Simulation summary

Q: What does r2SCAN+rVV10 give for the Rh(111) [Fm-3m]/SrZn2As2(0001) [P-3m1] interface (remark: this method failed a lab check: work of separation)?
A: The W_sep is 2.40 J/m^2.

Task: estimate the r2SCAN+rVV10 result for the YSi2(001) [I41/amd]/Na(100) [Im-3m] interface.
Answer: W_sep 0.97 J/m^2, minimum atom–atom distance between film and substrate 2.79 Å and contact potential 1.84 eV

Q: What does r2SCAN+rVV10 give for the Ti3SiC2(0001) [P63/mmc]/Ti2AlC(0001) [P63/mmc] interface?
A: The W_sep is 6.54 J/m^2, the minimum atom–atom distance between film and substrate is 2.69 Å and the contact potential is 0.759 eV.

Q: What does r2SCAN+rVV10 give for the MgTe(10-10) [P63mc]/Na2Te(111) [Fm-3m] interface?
A: The W_sep is 0.367 J/m^2, the minimum atom–atom distance between film and substrate is 2.93 Å and the interface dipole potential step ΔV is 1.85 eV.

Q: What does r2SCAN+rVV10 give for the WSe2(0001) [P63/mmc]/Te(10-10) [P3121] interface?
A: The W_sep is 0.282 J/m^2, the minimum atom–atom distance between film and substrate is 3.49 Å and the interface dipole potential step ΔV is -0.00950 eV.

Task: estimate the r2SCAN+rVV10 result for the BiInO3(100) [Pna21]/Ge(110) [Fd-3m] interface.
Answer: W_sep 1.49 J/m^2, minimum atom–atom distance between film and substrate 1.85 Å and interface dipole potential step ΔV -0.45 eV

Q: What does r2SCAN+rVV10 give for an Ag(111) coating on NbO(110)?
A: The W_sep is 2.06 J/m^2, the adhesion energy W_ad (capped at twice the metal's surface energy) is 2.06 J/m^2, the angle of contact is 48 ° and the equilibrium interfacial distance d_0 is 2.30 Å.

Q: What does r2SCAN+rVV10 give for the CaF2(110) [Fm-3m]/LaAlO3(10-14) [R-3c] interface?
A: The W_sep is 1.04 J/m^2, the minimum atom–atom distance between film and substrate is 2.27 Å and the interface dipole potential step ΔV is -1.62 eV.

Task: estimate the r2SCAN+rVV10 result for a Ni(001) coating on TiO2-terminated SrTiO3(001) (remark: this method failed a lab check: a work of adhesion's change between two substrates).
Answer: W_sep 1.89 J/m^2, adhesion energy W_ad (capped at twice the metal's surface energy) 1.89 J/m^2 and angle of contact 111 °

Q: What does r2SCAN+rVV10 give for the Nb4AlC3(0001) [P63/mmc]/Cu3Al(001) [Pmmn] interface?
A: The W_sep is 3.91 J/m^2, the minimum atom–atom distance between film and substrate is 2.49 Å and the contact potential is -0.23 eV.

Task: estimate the r2SCAN+rVV10 result for the CdGeAs2(101) [I-42d]/CuInSe2(101) [I-42d] interface, fit 2.
Answer: W_sep 0.74 J/m^2, d_min across the interface 2.57 Å and interfacial dipole shift -0.13 eV

Task: estimate the r2SCAN+rVV10 result for P21/c MoO2(10-1) on R-3c LaAlO3(0001) (remark: this method failed a lab check: work of separation).
Answer: W_sep 2.67 J/m^2